Calculated properties

* intermetallic ScAuPd₄ in #216: MS0 DOS within ~0.2 eV of EF 0.522 states/eV per atom
* copper nickel selenide CuNiSe₄ in #14: r2SCAN meta-GGA abs(CQ) for Ni 3.37 MHz, highest ν_NQR(Ni) 1.75 MHz
* Co₂B₂O₅ in #2, neutral O vacancy, under O-rich conditions, 2i site with fractional coordinates 0.06, 0.86, 0.3: r2SCAN+U change in total magnetic moment 0.0 μB
* intermetallic BaLa₂Ag₃ in #123: HSE06 hybrid DFT elastic tensor component C33 61.92 GPa, elastic tensor component C44 15.82 GPa, polycrystalline Poisson's ratio ν (Hill average) 0.313, longitudinal sound speed in the polycrystalline material 2.966 km s⁻¹, aggregate shear-wave velocity VS 1.547 km s⁻¹, θD from the mean sound velocity 165.3 K
* Mo2Te3 in P63/mcm: r2SCAN+rVV10 highest magnetic moment on any atom 1.81 μB, spontaneous magnetization 0.00 T, magnitude of the spin polarization at the Fermi level 0.00 %, energy of the lowest non-ferromagnetic order relative to the ferromagnetic state -75 meV per magnetic atom
* silver tantalum sulfide Ag₃TaS₄ in #215: r2SCAN and r2SCAN+rVV10 clamped-ion dielectric permittivity ε(∞) 4.56, ionic part of the relative permittivity 0.35, refractive index 2.13, Δn 0.000, electronic zero-frequency reflectivity R(0) 0.131, αe 28.2 Å³ per formula unit
* La2Ni3CuGa4 in P-4m2: r2SCAN meta-GGA mean atomic volume 17.6 A^3/atom
* CaNa₂GeCl₆ in #146, under biaxial strain of -0.75% in the (0001) plane: DFT (PBEsol) strain energy per atom 0.327 meV per atom, average in-plane stress (σxx + σyy)/2 (tensile > 0) -0.276 GPa